DFT results

Compound; Space group; Method; Result
SrPtGa2Si; #107; r²SCAN; unit cell volume (10 atoms) 197.9 Å³
LaSb2O5N; Cm; HSE; "unit cell volume 256.3 Å³; number of formula units Z 2"